First-principles data

PBEsol run on Nb₄SiCN₂ (space group Pmm2, orthorhombic) finished: conventional cell volume = 98.33 Å³, number of atoms in the cell = 8
r²SCAN run on SrCaTi₂O₆ (space group Cmmm, orthorhombic) finished: conventional cell volume = 232.0 Å³, number of formula units Z = 2, volume per atom = 11.60 Å³
optB88-vdW run on Sn₄C₃Ge (space group P3m1, trigonal) finished: conventional cell volume = 160.1 Å³, number of atoms in the cell = 8, volume per atom = 20.01 Å³
SCAN run on Li₂PdSb (space group F4̄3m, cubic) finished: conventional cell volume = 248.7 Å³, number of atoms in the cell = 16